First-principles data

Calculations on the Cd-Bi compound Cd₂Bi [P6₃/mmc] with GGA-PBEsol yield a cell volume V of 151.8 Å³ and a number of formula units Z of 2.

Calculations on palladium bromide (PdBr₄) [I4₁md] with HSE06 (remark: doubtful: it relaxed to a cell whose proportions differ from the given one's by over 8%) yield a unit-cell volume of 572.4 Å³ and a number of atoms in the cell of 20.

Calculations on SrAu2MgSn [I-4m2] with vdW-DF2 yield a unit cell volume of 270.0 Å³ and a number of atoms in the cell of 10.

With r2SCAN+D3(BJ)-ATM, we obtain for Zr8LiPdAg2 [I4/mmm] a unit cell volume (Z = 2) of 493.6 Å³.

With MACE-MPA-0 (machine-learned potential), we obtain for BaAg2As2 [I4/mmm] a unit cell volume (10 atoms) of 240.0 Å³.

Calculations on the Ta-Nb-Co-Cu compound Ta₃Nb₃Co₄Cu₂ [I4/mmm] with HSE06 (remark: doubtful: the cells may differ in a second way, such as a distortion that only some of them made, so their differences needn't come from the stated change) yield a cell volume (24 atoms) of 341.5 Å³.

Calculations on AgAuZnSiTe4 [I-4] with SCAN+rVV10 yield a volume of the unit cell of 457.4 Å³ and a number of atoms in the cell of 16.

With r²SCAN, we obtain for hafnium titanium niobium nitride (Hf₂TiNbN) [P4/mmm] a unit cell volume of 82.54 Å³ and a number of atoms in the cell of 5.

With r²SCAN, we obtain for the Pd-Ag-Sn compound Pd₁₂AgSn₃ [P4/mmm] a unit-cell volume (Z = 1) of 254.2 Å³.

Calculations on mercury fluoride (HgF₂) [P6₃/mmc] with r²SCAN yield a unit cell volume (6 atoms) of 76.20 Å³.

With r²SCAN, we obtain for Sn₃TeSeI₂ [Cm] a volume of the unit cell of 519.7 Å³ and a number of formula units Z of 2.

With HSE12s, we obtain for hafnium vanadium phosphide (HfV₃P₂) [I4mm] a conventional cell volume of 165.0 Å³, a number of formula units Z of 2 and a volume per atom of 13.75 Å³.

Calculations on lanthanum lutetium aluminum oxide (LaLuAl₂O₆) [Imm2] with GGA-PBE yield a unit cell volume of 213.6 Å³ and a number of atoms in the cell of 20.

Calculations on Ti2NiP [P21/m] with r²SCAN yield a cell volume V of 111.1 Å³, a number of atoms in the cell of 8 and a volume per atom of 13.89 Å³.

Calculations on scandium indium telluride (ScIn₂Te₄) [C2/m] with rev-vdW-DF2 yield a unit cell volume of 478.5 Å³ and a number of formula units Z of 2.

Calculations on the Au-Cd compound AuCd [R3̄m] with GGA-PBEsol yield a conventional cell volume (hexagonal axes, Z = 3) of 109.0 Å³.